{"formula": "orthorhombic CrCu3", "sg": "Pmmn", "case": "(001)-plane biaxial strain: -1%", "xc": "PBEsol", "distance from Cu to its farthest first-shell neighbor [angstrom]": 2.629, "out-of-plane strain ε⊥ for the (001) orientation [%]": 0.964}
{"formula": "orthorhombic Ag8CuNi", "sg": "Cmmm", "case": "(001)-plane biaxial strain: -1.5%", "xc": "r²SCAN", "distance from Cu to its farthest first-shell neighbor [angstrom]": 2.864, "out-of-plane strain ε⊥ for the (001) orientation [%]": 1.995}